Calculated properties

[PBEsol+DMFT at 300 K with a fixed double counting, paramagnetic] GaMn₄V₃ (Im3̄m), double counting: fixed, bands: pbesol, kelvin: 300: paramagnet's gap by DMFT = 0.0 eV, mass enhancement by DMFT = 2.27, electronic heat capacity coefficient γ by DMFT, per formula unit = 70.5 mJ/(mol K²), paramagnet's largest lasting local moment along one axis by DMFT = 0.68 μB, largest instantaneous local moment along one axis by DMFT = 2.21 μB
[r²SCAN] Pd₈CaBaB₂ (P6/mmm): shear modulus = 47.5 GPa, Young's modulus = 126 GPa, Poisson ratio = 0.33, density = 8.73 g/cm³, hydrostatic bulk modulus = 123 GPa, universal anisotropy index = 0.19
[r²SCAN] Al₅Ag₂ (C2/m): volume = 16.3 Å³/atom
[r²SCAN] FeNbLiGe (F4̄3m): computed band gap = 0.86 eV
[r²SCAN] Pt₂DySi (Pnma): absorption of a small sphere in water (400 to 700 nm) = 14 μm²/μm³, absorption of a small sphere in water (700 to 1350 nm) = 5.1 μm²/μm³
[r²SCAN] In₂ScF₅ (C2/c): electrons per atom (filled shells, F 2p) = 5.6, band centre from the valence band top (filled shells, F 2p) = -5.05 eV
[r²SCAN] AlBaSiF (P4/nmm): shear modulus = 30.9 GPa, Young's modulus = 78.1 GPa, Poisson ratio = 0.26, density = 4.02 g/cm³, hydrostatic bulk modulus = 54.5 GPa, universal anisotropy index = 0.23
[HSE] Rb₄Th₂P₆Se₁₈ (P1̄), bromine at the selenium position (Br_{Se}), site 2i at 0.27 0.03 0.98: transition level above valence band (+1/-1) = 1.19 eV, transition level below conduction band (+1/-1) = 1.14 eV
[r²SCAN] Ni₆Sc₁₂Si (Im3̄): largest atomic moment = 0.02 μB, magnetisation = 0.02 T, size of the spin polarisation at Fermi level = 21 %
[r2SCAN+rVV10] amorphous In63Ga29Sn8 oxide (remark: a learned potential made the glass): density = 6.440 g/cm³, Young's modulus = 113.340 GPa, mean coordination of the cations = 5.400, mean bond length = 2.087 Å, formation energy = -1.839 eV/atom
[r2SCAN with HSE06 band edges] TaSr₂N₃ (C2/c), native strontium interstitial (Srᵢ) (remark: further charges may be stable): zero phonon line (hole capture at charge +1) = 2.39 eV, relaxation energy (hole capture at charge +1) = 0.87 eV, mean phonon energy (hole capture at charge +1) = 45 meV, emission peak if radiative (hole capture at charge +1) = 1.53 eV, emission width at 300 K (hole capture at charge +1) = 0.55 eV
[r²SCAN] YNiSiC (P4/nmm): shear modulus = 71.0 GPa, Young's modulus = 183 GPa, Poisson ratio = 0.29, density = 5.42 g/cm³, hydrostatic bulk modulus = 146 GPa, universal anisotropy index = 0.25
[rSCAN] Sc2Te2Se (Cc), +4.5% shear strain between [010] and [001]: computed band gap = 0.74 eV
[r²SCAN] ZrCuKF₇ (Cmcm): mean electron effective mass = 10.00 m_e
[RPBE] Sc₈CN₃ (R3̄m), compare: mixture: volume in RPBE = 16.84 Å³ per atom, formation energy in RPBE = -0.980 eV per atom
[r²SCAN] AgPdLa₂As₂O₂ (P4̄m2): interband ε2 (3 eV) = 11, interband ε2 (5 eV) = 4.2
[r²SCAN] RuLa₂Ca₂ (P4/mmm): plasma frequency = 2.72 eV, rms Fermi velocity = 3.74 ×10⁵ m/s, resistivity times mean free path = 27.3 ×10⁻¹⁶ Ω m², lowest plasma frequency = 2.49 eV, highest plasma frequency = 2.82 eV, resistivity times mean free path along best axis = 25.4 ×10⁻¹⁶ Ω m²
[optB86b-vdW] TiAlN (I-4m2), (100) surface, 8.3 Å film: density of states within about 0.2 eV of the Fermi level = 0.641 states/eV per atom
[r²SCAN] AuSbO3 (C2/m), at 300 K: cubic forces at classical thermal displacements percent of harmonic = 14, four phonon percent of heat carrying phonons scattering = 19, tunnelling percent of conductivity = 1
[HSE] amorphous Al3O3N, C on N's site (remark: this method missed its lab check in oxides; a learned potential made the glass; only 3 of 6 sites gave a value): standard deviation over sites of the vertical level above valence band (charge 0 to +1) = 0.36 eV
[r2SCAN+U] CoFeRhO4 (P4122): shear modulus = 57.4 GPa, Young's modulus = 156 GPa, Poisson ratio = 0.36, density = 6.14 g/cm³, hydrostatic bulk modulus = 192 GPa, universal anisotropy index = 0.18
[LDA] Zn₃MgTe₃Se (Amm2): computed band gap = 0.56 eV
[r²SCAN] NbLiO₂ (R3m), at 600 K: frequency below which heat is carried (50%) = 146 cm-1, frequency below which heat is carried (90%) = 314 cm-1
[r²SCAN] SnAuBa₂ (P4/mmm): wavelength (dip in reflectance) = 690 nm, reflectance (dip in reflectance) = 50 %